First-principles data

[r2SCAN+U] orthorhombic La2CoO5 (Pnma): plasma frequency = 1.14 eV, root-mean-square Fermi velocity = 1.71 ×10⁵ m/s, bulk resistivity × electron mean free path = 90.3 ×10⁻¹⁶ Ω m², smallest principal plasma frequency = 0.12 eV, ω_p,max = 1.65 eV, resistivity–mean free path product along the best axis = 58.4 ×10⁻¹⁶ Ω m²
[B3LYP] clausthalite (PbSe): isotropic shear modulus = 27.5 GPa, isotropic Young's modulus = 68.6 GPa, Poisson's ratio (polycrystalline average) = 0.246, C11 = 105 GPa, C12 = 14.7 GPa, C13 = 14.7 GPa [measured: shear modulus 25.3 GPa (rock salt, ultrasonic sound velocity), Young's modulus 65.2 GPa (300 K, from measured sound speeds, ultrasonic pulse-echo), Poisson's ratio 0.29 (rock salt, ultrasonic sound velocity), C11 124 GPa (300 K), C12 19.3 GPa (rock salt, 298 K)]